Calculated properties

formula, symmetry, case, theory, remark, result, expt.
Ni3CoGeSi3, Pm, +1% equibiaxial strain in (001), GGA-PBEsol, -, longest distance from Ge to its first shell of neighbours 2.685 Å; strain normal to the (001) plane -0.984 %, -
Ca2AsCl, R-3m, -, r2SCAN meta-GGA, -, shear modulus 21 GPa; Young's modulus 53 GPa, -
beta-cristobalite silica, I-42d, uniaxial strain ε = -1% along [001], GW (G0W0@PBE), -, computed band gap 8.95 eV, "unstrained SiO2 (amorphous, fused silica): band gap 9.0 eV (298 K)"
CuZn, R-3m, -, GGA-PBEsol, -, lattice constant a 4.118 Å; lattice constant c 5.049 Å; density 8.661 g/cm³; mean distance to the nearest neighbour 2.522 Å; mean distance from Zn to its 8 nearest neighbours 2.523 Å, "CuZn (zhanghengite, Pm-3m): density 8.32 g/cm³ (calculated from X-ray cell)"
CdMgTe2, P-4m2, -, PET-OMAD-S+D3(BJ) (machine-learned potential), -, volume 32.5 Å³ per atom, -
zinc-blende CdTe, F-43m, -, B3LYP, -, computed band gap 1.86 eV, band gap 1.5 eV (bulk)
CdMgCl4, C2/m, "2D sheet, 2 layers thick", PBE+D3(BJ), -, cleavage energy 0.20 J/m², -
Na2ThAs2, Pnma, -, r2SCAN meta-GGA, -, density 5.50 g/cm³; energy above competing phases 134 meV/atom; cohesive energy 3.69 eV/atom, -
MgTeO4, Cmmm, temperature: 300, r2SCAN meta-GGA, -, "lattice thermal conductivity in its best direction at 300 K by the Boltzmann equation in r2SCAN 50.28 W/(m K); lattice thermal conductivity in r2SCAN at 300 K in the worst direction 11.12 W/(m K); ratio of the lattice thermal conductivity in r2SCAN at 300 K in the best direction to that in the worst 4.5; mean lattice thermal conductivity with one isotope of each element at 300 K by the Boltzmann equation in r2SCAN 30.89 W/(m K); mean width of the phonons, as a share of their frequency, at 300 K by the Boltzmann equation in r2SCAN 1.0 %; free path beyond which half of the heat is carried at 300 K by the Boltzmann equation in r2SCAN 62.0 nm", -
CoRb2S3, C2/m, -, r2SCAN meta-GGA, -, largest atomic moment 2.39 μB; magnetisation 0.00 T; lead of parallel spins over the best other order -80 meV per magnetic atom, -
isolated In atom in bulk Ag subjected to −0.5 GPa at 400 °C, -, -, GGA-PBEsol, positive pressure is hydrostatic tension, solute's relaxation volume 3.25 Å³; attempt frequency 1.95 THz, -
VNaN2, P41212, -, r2SCAN meta-GGA, -, computed band gap 1.03 eV, -